Computed values

| Crystal | Symmetry | Theory | Result |
|---|---|---|---|
| MgGe$_{2}$ | R-3m | DFT (r2SCAN) | principal component of the electric field gradient at the magnesium site -0.59 ×10²¹ V/m²; η of the EFG at Mg 0.00; magnitude of e²qQ/h at the Mg site 2.82 MHz; position of the highest-frequency peak in the magnesium NQR spectrum 0.846 MHz; principal component of the electric field gradient at the germanium site -3.51 ×10²¹ V/m²; η of the EFG at Ge 0.00 |
| Ba$_{3}$MgAu | C2/m | DFT (r2SCAN) | principal component of the electric field gradient at the magnesium site -1.11 ×10²¹ V/m²; η of the EFG at Mg 0.27; magnitude of e²qQ/h at the Mg site 5.33 MHz; position of the highest-frequency peak in the magnesium NQR spectrum 1.57 MHz |
| Cs$_{2}$CuAmBr$_{6}$ | Fm-3m | r2SCAN+rVV10 | principal component of the electric field gradient at the cesium site -0.21 ×10²¹ V/m²; η of the EFG at Cs 0.00; magnitude of e²qQ/h at the Cs site 0.017 MHz; position of the highest-frequency peak in the cesium NQR spectrum 0.004 MHz; principal component of the electric field gradient at the copper site -0.35 ×10²¹ V/m²; η of the EFG at Cu 0.00 |
| RaPb(BO$_{3}$)$_{2}$ | R-3 | DFT (r2SCAN) | principal component of the electric field gradient at the radium site -28.1 ×10²¹ V/m²; η of the EFG at Ra 0.00; principal component of the electric field gradient at the lead site 1.29 ×10²¹ V/m²; η of the EFG at Pb 0.00; principal component of the electric field gradient at the boron site 2.69 ×10²¹ V/m²; η of the EFG at B 0.00 |
| ordered Ga$_{1.5}$Al$_{0.5}$Br$_{3}$ | Cmc2$_{1}$ | r2SCAN+rVV10 | principal component of the electric field gradient at the aluminum site -0.66 ×10²¹ V/m²; η of the EFG at Al 0.68; magnitude of e²qQ/h at the Al site 2.35 MHz; position of the highest-frequency peak in the aluminum NQR spectrum 0.655 MHz |
| Y₆AuTe₂ | P6̄2m, #189 | r2SCAN+rVV10 | principal component of the electric field gradient at the tellurium site -8.73 ×10²¹ V/m²; η of the EFG at Te 0.00 |
| InH$_{3}$Br$_{6}$ | R-3 | r2SCAN+rVV10 | principal component of the electric field gradient at the hydrogen site 0.47 ×10²¹ V/m²; η of the EFG at H 0.08; magnitude of e²qQ/h at the H site 0.032 MHz; position of the highest-frequency peak in the hydrogen NQR spectrum 0.025 MHz |
| ordered MgIn$_{1.5}$Ga$_{0.5}$ | Pmm2 | DFT (r2SCAN) | principal component of the electric field gradient at the gallium site -4.83 ×10²¹ V/m²; η of the EFG at Ga 0.24; magnitude of e²qQ/h at the Ga site 20.0 MHz; position of the highest-frequency peak in the gallium NQR spectrum 10.1 MHz |
| Pd4Pt4Ga | I4/mmm | DFT (r2SCAN) | principal component of the electric field gradient at the palladium site 1.74 ×10²¹ V/m²; magnitude of e²qQ/h at the Pd site 27.7 MHz; position of the highest-frequency peak in the palladium NQR spectrum 7.43 MHz; principal component of the electric field gradient at the gallium site 1.09 ×10²¹ V/m²; η of the EFG at Ga 0.00 |
| TiPdZn | Ama2 | DFT (r2SCAN) | principal component of the electric field gradient at the titanium site 1.20 ×10²¹ V/m²; η of the EFG at Ti 0.31; magnitude of e²qQ/h at the Ti site 7.18 MHz; position of the highest-frequency peak in the titanium NQR spectrum 1.52 MHz; principal component of the electric field gradient at the palladium site 2.39 ×10²¹ V/m²; η of the EFG at Pd 0.13 |
| Ti$_{4}$TaIr$_{5}$ | P4/mmm | DFT (r2SCAN) | principal component of the electric field gradient at the tantalum site 1.12 ×10²¹ V/m²; η of the EFG at Ta 0.00; magnitude of e²qQ/h at the Ta site 86.2 MHz; position of the highest-frequency peak in the tantalum NQR spectrum 18.5 MHz |
| Mg$_{2}$MnTaO$_{6}$ | P1 | r2SCAN+U | principal component of the electric field gradient at the manganese site -4.26 ×10²¹ V/m²; η of the EFG at Mn 0.19; magnitude of e²qQ/h at the Mn site 34.0 MHz; position of the highest-frequency peak in the manganese NQR spectrum 10.1 MHz; principal component of the electric field gradient at the tantalum site -20.6 ×10²¹ V/m²; η of the EFG at Ta 0.19 |
| RbTlBeCl$_{4}$ | P2$_{1}$/m | r2SCAN+rVV10 | principal component of the electric field gradient at the rubidium site -2.73 ×10²¹ V/m²; η of the EFG at Rb 0.51; magnitude of e²qQ/h at the Rb site 8.81 MHz; position of the highest-frequency peak in the rubidium NQR spectrum 4.59 MHz; principal component of the electric field gradient at the thallium site -1.85 ×10²¹ V/m²; η of the EFG at Tl 0.67 |
| YRu$_{2}$Zn$_{2}$B | P4/mmm | DFT (r2SCAN) | principal component of the electric field gradient at the yttrium site -9.25 ×10²¹ V/m²; η of the EFG at Y 0.00; principal component of the electric field gradient at the ruthenium site 12.0 ×10²¹ V/m²; η of the EFG at Ru 0.46; magnitude of e²qQ/h at the Ru site 133 MHz; position of the highest-frequency peak in the ruthenium NQR spectrum 38.5 MHz |
| KCa2Fe4As4F2 | I4/mmm | DFT (r2SCAN) | principal component of the electric field gradient at the potassium site -1.00 ×10²¹ V/m²; η of the EFG at K 0.22; magnitude of e²qQ/h at the K site 1.46 MHz; position of the highest-frequency peak in the potassium NQR spectrum 0.735 MHz; principal component of the electric field gradient at the calcium site 0.57 ×10²¹ V/m²; η of the EFG at Ca 0.11 |
| Y$_{2}$MnN$_{3}$ | Immm | DFT (r2SCAN) | principal component of the electric field gradient at the yttrium site -1.47 ×10²¹ V/m²; η of the EFG at Y 0.14; principal component of the electric field gradient at the manganese site 14.8 ×10²¹ V/m²; η of the EFG at Mn 0.39; magnitude of e²qQ/h at the Mn site 118 MHz; position of the highest-frequency peak in the manganese NQR spectrum 34.4 MHz |
| TiCrP | Pnma | DFT (r2SCAN) | principal component of the electric field gradient at the titanium site -1.72 ×10²¹ V/m²; η of the EFG at Ti 0.36; magnitude of e²qQ/h at the Ti site 10.3 MHz; position of the highest-frequency peak in the titanium NQR spectrum 2.18 MHz; principal component of the electric field gradient at the chromium site 2.13 ×10²¹ V/m²; η of the EFG at Cr 0.25 |
| FrCrF$_{4}$ | P-62m | r2SCAN+U | principal component of the electric field gradient at the francium site -9.89 ×10²¹ V/m²; η of the EFG at Fr 0.35; principal component of the electric field gradient at the chromium site 4.11 ×10²¹ V/m²; η of the EFG at Cr 0.01; magnitude of e²qQ/h at the Cr site 14.9 MHz; position of the highest-frequency peak in the chromium NQR spectrum 7.45 MHz |
| Ca$_{5}$Ag$_{3}$ | P6$_{3}$/mcm | DFT (r2SCAN) | principal component of the electric field gradient at the silver site 2.63 ×10²¹ V/m²; η of the EFG at Ag 0.39 |
| ScMg$_{4}$Zr$_{2}$ | I4/mmm | DFT (r2SCAN) | principal component of the electric field gradient at the scandium site 0.92 ×10²¹ V/m²; η of the EFG at Sc 0.01; magnitude of e²qQ/h at the Sc site 4.90 MHz; position of the highest-frequency peak in the scandium NQR spectrum 1.05 MHz; principal component of the electric field gradient at the zirconium site 0.77 ×10²¹ V/m²; η of the EFG at Zr 0.03 |
| CsBa$_{2}$NpO$_{5}$ | Immm | r2SCAN+U | principal component of the electric field gradient at the cesium site 16.9 ×10²¹ V/m²; η of the EFG at Cs 0.32; magnitude of e²qQ/h at the Cs site 1.40 MHz; position of the highest-frequency peak in the cesium NQR spectrum 0.297 MHz; principal component of the electric field gradient at the barium site 9.30 ×10²¹ V/m²; η of the EFG at Ba 0.56 |
| CuV$_{2}$Se$_{4}$ | Fd-3m | DFT (r2SCAN) | principal component of the electric field gradient at the copper site -0.43 ×10²¹ V/m²; η of the EFG at Cu 0.00; magnitude of e²qQ/h at the Cu site 2.29 MHz; position of the highest-frequency peak in the copper NQR spectrum 1.14 MHz; principal component of the electric field gradient at the vanadium site -3.45 ×10²¹ V/m²; η of the EFG at V 0.26 |
| Cs$_{3}$Rh$_{2}$O$_{6}$ | R-3 | DFT (r2SCAN) | principal component of the electric field gradient at the cesium site -14.6 ×10²¹ V/m²; η of the EFG at Cs 0.45; magnitude of e²qQ/h at the Cs site 1.22 MHz; position of the highest-frequency peak in the cesium NQR spectrum 0.255 MHz |
| Ca$_{3}$Rh$_{3}$Zn | Cmcm | DFT (r2SCAN) | principal component of the electric field gradient at the zinc site 8.92 ×10²¹ V/m²; η of the EFG at Zn 0.80; magnitude of e²qQ/h at the Zn site 26.3 MHz; position of the highest-frequency peak in the zinc NQR spectrum 7.19 MHz |